Simulation summary

Crystal & Space group & Case & Theory & Remark & Result & lab value \\
\hline
ZnSe & F-43m & In migration by the interstitial mechanism, zinc-blende, charge +3 & HSE06 & - & 3D migration energy barrier E$_m$ 1.75 eV & - \\
NbTi$_3$N$_4$ & Pm$\bar{3}$m, #221 & N vacancy migration, path: the easiest & r²SCAN on a learned potential's paths & - & migration energy ΔE$_m$ 2.89 eV & - \\
Ti$_2$BaO$_5$ & C2/m, #12 & Ba vacancy migration, ion charge: 2, path: the easiest & HSE06 on a learned potential's paths & - & migration energy ΔE$_m$ 2.48 eV & - \\
CdTe & - & interstitial Al (Al$_{i}$) diffusion, q = +1 & RPA+ on r²SCAN's orbitals & this method missed its lab check & energy barrier for migration in three dimensions 0.44 eV & - \\
TiO$_2$ & - & O vacancy migration, rutile, q = +2 & RPA+ on r²SCAN's orbitals & In 72 sites r2SCAN's value is 1.66 eV, so it may not be converged with the cell's size; not checked against measurements & single-hop energy barrier at the third-shortest hop distance of 2.95 Å 1.89 eV & - \\
Al$_8$YSr$_3$ & R3m, #160 & Al vacancy migration, path: the easiest & r²SCAN on a learned potential's paths & - & migration energy ΔE$_m$ 1.19 eV & - \\
CaF$_2$ & - & interstitial Li (Li$_{i}$) diffusion, fluorite-type, q = +1 & r2SCAN & this method missed its lab check & energy barrier for migration in three dimensions 1.20 eV & - \\
InP & - & interstitial F (F$_{i}$) diffusion, q = -1 & HSE06 & not checked against measurements & energy barrier for migration in three dimensions 1.04 eV & - \\
δ1-MoN & - & N vacancy migration, path: the easiest & r²SCAN on a learned potential's paths & - & migration energy ΔE$_m$ 1.67 eV & - \\
WS2 & P63/mmc & Cl migration by the interstitial mechanism, bulk 2H, charge -1 & r2SCAN & r2SCAN's barrier changed by -0.32 eV from the smaller supercell to the larger, so it may not be converged in the cell's size & migration energy barrier E$_m$ parallel to the (0 0 1) plane 1.39 eV & - \\
Nb & - & Ti–vacancy pair moving on the Nb sublattice & r2SCAN & - & 3D migration energy barrier E$_m$ 0.50 eV; energy of the highest saddle point for an impurity jump 0.40 eV; Q$_d$ 3.15 eV; E$_f$^vac 2.82 eV; binding energy of the solute-vacancy pair (positive when bound) 0.17 eV & Nb (phase not stated): activation energy of diffusion 86.9 kcal/mol, or 3.77 eV (single crystal, for Ti, 1267 to 1765 K, radiotracer) \\
Al2O3 & C2/m & F migration by the interstitial mechanism, θ-phase, charge -1 & HSE06 & - & migration barrier along [0 1 0] 0.68 eV & - \\
AlLaO$_3$ & R$\bar{3}$c, #167 & interstitial S (S$_{i}$) diffusion, rhombohedral, q = +2 & HSE06 & - & migration barrier along [1 2 $\bar{1}$] 1.82 eV & - \\
ordered Si$_{0.5}$Ge$_{0.5}$ & - & interstitial Ru (Ru$_{i}$) diffusion, ordered zinc-blende, q = 0, unpaired electrons: 2 & RPA+ on HSE06's orbitals & The search reached its limit of time before it had tried every likely hop, so a lower path is likelier than usual & energy barrier for migration in three dimensions 1.04 eV & - \\
TiSi$_2$ & Fddd, #70 & Al–vacancy pair moving on the Ti sublattice, C54 & r2SCAN & - & migration energy barrier E$_m$ parallel to the (0 0 1) plane 4.05 eV; three-dimensional diffusion barrier (upper limit) 4.05 eV & - \\
Ga2O3 & C2/m & Mg migration by the interstitial mechanism, β-phase, charge +2 & HSE06 & - & migration barrier along [0 1 0] 0.65 eV & - \\